Computed values

Formula, Symmetry, Case, Method, Remark, Result
MgMoTeO6, "P21212, #18", -, r2SCAN+rVV10 and r2SCAN, -, elastic constant (C44) 18.6 GPa; elastic constant (C55) 29.1 GPa; elastic constant (C66) 53.8 GPa
Cu2Ag2Zn3, C2/m, -, r²SCAN, -, elastic constant (C11) 168 GPa; elastic constant (C12) 104 GPa; elastic constant (C13) 81.3 GPa; elastic constant (C22) 138 GPa; elastic constant (C23) 117 GPa; elastic constant (C33) 153 GPa
Ca2Ge3O8, C2/m, -, r2SCAN+rVV10, -, density 4.72 g/cm³; energy above competing phases 22 meV/atom; cohesive energy 5.46 eV/atom
SrCaTi2O6(210), "Pmc21, #26", "O termination above O, O and SrCaTi2", r²SCAN, -, surface energy 1.3 J/m2
Mg3P2O8(011)/K3P(10-10) heterojunction, -, -, r2SCAN+rVV10 with HSE06 band edges, -, valence offset (film less substrate) -6.34 eV; conduction offset (film less substrate) 0.03 eV
KTa3O8, P21/c, -, r²SCAN, -, net magnetic moment 0.0 μB/atom
TmTa5B12, Pmmm, -, PBEsol with the coupling to phonons, -, Sommerfeld coefficient γ 17.26 mJ/(mol K²)
AgAl2O3Br, Cm, -, r²SCAN, without LO-TO splitting, highest zone-center phonon frequency 887 cm-1
HoFeC2, "Amm2, #38", -, r²SCAN, -, field gradient Vzz (Fe) -6.52 ×10²¹ V/m²; field gradient's asymmetry (Fe) 0.71; field gradient Vzz (C) 2.05 ×10²¹ V/m²; field gradient's asymmetry (C) 0.65
SrMgAsF(101), "P4/nmm, #129", "As termination above MgF, from the bulk band edges", HSE06, -, surface electron affinity 3.1 eV
MgAu6In, "P-6m2, #187", -, PET-OMAD-S (machine-learned potential), -, bulk modulus 131 GPa
Y2O2(CN2), "P63/mmc, #194", -, r²SCAN, -, gap slope with pressure 13.7 meV/GPa; computed gap slope with log volume -1.78 eV; computed least direct gap slope with log volume -2.06 eV; hydrostatic bulk modulus 129 GPa